Pd₃Cu₂Au₃ (space group No. 38) by PET-OMAD-S (machine-learned potential) -> unit cell volume (Z = 2) 235.2 Å³, volume per atom 14.70 Å³
Tl₂HgS₂ (space group No. 2) by r²SCAN+rVV10 -> volume of the conventional unit cell 275.3 Å³, number of atoms in the cell 10
NaNp2Cl8 (space group P-1) by r²SCAN+rVV10 -> unit cell volume 305.4 Å³, number of formula units Z 1, volume per atom 27.76 Å³
Na2Ni7O14 (space group P-1) by r²SCANh -> volume of the unit cell (Z = 1) 264.3 Å³
EuZn₂P₂ (space group No. 164) by DFT (LDA) -> unit cell volume 90.90 Å³, number of formula units Z 1, volume per atom 18.18 Å³
TiSnSe₄ (space group No. 10) by optB88-vdW -> unit cell volume (Z = 1) 151.1 Å³
zinc phosphide (space group No. 167) by DFT-r2SCAN -> volume of the unit cell (hexagonal axes) 517.0 Å³, number of formula units Z 6
Hf₂Ti₂N₃ (space group No. 166) by DFT-r2SCAN -> cell volume V (hexagonal axes) 252.8 Å³, number of atoms in the cell 21
LiCrSe₂ (space group No. 160) by PET-OMat-S (machine-learned potential) -> cell volume V (hexagonal axes) 243.1 Å³, number of atoms in the cell 12
CsPtGa₂ (space group No. 166) by DFT-r2SCAN -> unit-cell volume (hexagonal axes) 331.8 Å³, number of formula units Z 3, volume per atom 27.65 Å³
Sc₄SbAs₃Se₈Te₄ (space group No. 160) by r²SCAN+D3(BJ) -> unit cell volume (hexagonal axes) 1526 Å³, number of atoms in the cell 60
Hf₃NiO (space group No. 63) by DFT-r2SCAN -> unit cell volume (Z = 4) 308.4 Å³
Ba₄MgS₅ (space group No. 166) by DFT-r2SCAN -> unit cell volume (hexagonal axes) 890.5 Å³, number of formula units Z 3
Ba₂MnO₂Cl₂ (space group No. 139) by rVV10 (remark: not the ground state) -> cell volume V 291.2 Å³, number of formula units Z 2
NaGaSe2S2 (space group P1) by r²SCAN+rVV10 -> unit-cell volume (6 atoms) 143.8 Å³, volume per atom 23.97 Å³
La₄N₂Se₃ (space group No. 15) by PET-OMAD-S (machine-learned potential) -> volume of the conventional unit cell (Z = 4) 895.2 Å³
W₄Mo (space group No. 87) by EAM (force field) -> cell volume 158.8 Å³, number of formula units Z 2
GaIn₄As₃P₂ (space group No. 160) by PET-OMat-S (machine-learned potential) -> unit cell volume (hexagonal axes) 817.1 Å³, number of atoms in the cell 30
Fr₂NaCeBr₆ (space group No. 225) by r²SCAN+U -> volume of the conventional unit cell (40 atoms) 1557 Å³
Sc₂Fe₃Ge (space group No. 194) by DFT-r2SCAN -> cell volume 179.4 Å³, number of formula units Z 2, volume per atom 14.95 Å³
barium bismuthate (space group No. 2) by MACE-MPA-0 (machine-learned potential) -> conventional cell volume (10 atoms) 171.9 Å³
InAlAsSb (space group No. 160) by DFT-PBE -> unit cell volume (hexagonal axes) 355.6 Å³, number of formula units Z 3
RuCo (space group No. 156) by SevenNet-l3i5 (machine-learned potential) -> unit cell volume (16 atoms) 201.2 Å³
Mg₂Y₃In (space group No. 123) by DFT-r2SCAN -> unit cell volume (Z = 1) 163.3 Å³
Sr2CdP2 (space group Cmc21) by PET-MAD-S 1.6 (machine-learned potential) -> unit cell volume (20 atoms) 540.0 Å³
La₂ScAlO₆ (space group No. 123) by DFT-PBEsol -> conventional cell volume 118.6 Å³, number of atoms in the cell 10
SrCu₃S₄ (space group No. 65) by DFT-HSE06 -> unit cell volume 358.0 Å³, number of formula units Z 2, volume per atom 22.38 Å³
Sr₂Ta₃O₈ (space group No. 12) by DFT-PBEsol -> volume of the unit cell (Z = 2) 370.0 Å³
TaMo₃Se₈ (space group No. 44) by r²SCAN+rVV10 -> unit cell volume 505.0 Å³, number of atoms in the cell 24
Li2CdSiS4 (space group Pmn21) by r²SCAN+rVV10 -> cell volume V 325.4 Å³, number of atoms in the cell 16
BeZn2CdS4 (space group P-42m) by DFT-PBEsol -> volume of the conventional unit cell (8 atoms) 152.5 Å³
Al₄PAs₂Sb (space group No. 6) by DFT-PBEsol -> conventional cell volume 189.6 Å³, number of formula units Z 1, volume per atom 23.70 Å³